DFT results

- tetragonal Ta5W4Cr (P4/mmm): r2SCAN meta-GGA d ln M/d ln V 7.64, bulk modulus B 243 GPa
- Ba2PtGa3 (Pmm2): r2SCAN meta-GGA d ln M/d ln V 1.60, bulk modulus B 47.3 GPa
- tetragonal Ba4SrCa4 (I4/mmm): r2SCAN meta-GGA d ln M/d ln V 0.50, bulk modulus B 11.1 GPa
- thiospinel FeRh2S4: r2SCAN meta-GGA d ln M/d ln V 0.51, bulk modulus B 105 GPa
- Sc4RhIn (F-43m): r2SCAN meta-GGA d ln M/d ln V 1.01, bulk modulus B 80.7 GPa
- tetragonal Pd5PtAg4 (P4/mmm): r2SCAN meta-GGA d ln M/d ln V 1.51, bulk modulus B 152 GPa
- trigonal ZrW3Fe8 (P3m1): r2SCAN meta-GGA d ln M/d ln V 1.21, bulk modulus B 189 GPa
- RhVTe4 (Cm): r2SCAN+rVV10 d ln M/d ln V 0.61, bulk modulus B 36.5 GPa
- hexagonal La6PtBi2 (P-62m): r2SCAN+rVV10 d ln M/d ln V 2.60, bulk modulus B 48.1 GPa
- ErNi9In2 (P4/mbm): r2SCAN meta-GGA (remark: 4f moments left out) d ln M/d ln V 1.89, bulk modulus B 159 GPa
- orthorhombic V2MnGa (Immm): r2SCAN meta-GGA d ln M/d ln V 2.03, bulk modulus B 101 GPa
- orthorhombic MnRhAs2 (Pmc21): r2SCAN meta-GGA d ln M/d ln V 1.22, bulk modulus B 91.8 GPa
- FeCo2Pd6 (C2/m): r2SCAN meta-GGA d ln M/d ln V 0.08, bulk modulus B 173 GPa
- orthorhombic BaEu2CoO5 (Immm): r2SCAN+U d ln M/d ln V 0.08, bulk modulus B 130 GPa
- La2MgIn2 (C2/m): r2SCAN meta-GGA d ln M/d ln V 0.73, bulk modulus B 47.8 GPa
- tetragonal CaMn4Al8 (I4/mmm): r2SCAN meta-GGA d ln M/d ln V 1.19, bulk modulus B 81.1 GPa
- rhombohedral CrSn3Se6 (R3): r2SCAN+rVV10 d ln M/d ln V 0.92, bulk modulus B 56.9 GPa
- orthorhombic Mn4SiAsP2 (Pmm2): r2SCAN meta-GGA d ln M/d ln V 1.07, bulk modulus B 84.9 GPa
- LaMnRuSi2 (I-4m2): r2SCAN meta-GGA d ln M/d ln V 0.85, bulk modulus B 118 GPa
- orthorhombic Sc5Ge2Se2 (Cmce): r2SCAN meta-GGA d ln M/d ln V 1.98, bulk modulus B 81.2 GPa
- tetragonal Dy2FeGa8 (P4/mmm): r2SCAN meta-GGA (remark: 4f moments left out) d ln M/d ln V 1.65, bulk modulus B 80.5 GPa
- orthorhombic Tb2Co2Al (Immm): r2SCAN meta-GGA (remark: 4f moments left out) d ln M/d ln V 3.42, bulk modulus B 79.6 GPa
- monoclinic Ni2CoSe4 (C2/m): r2SCAN meta-GGA d ln M/d ln V 2.57, bulk modulus B 83.3 GPa
- orthorhombic Ba6SbS4 (Cmcm): r2SCAN+rVV10 d ln M/d ln V 0.84, bulk modulus B 35.9 GPa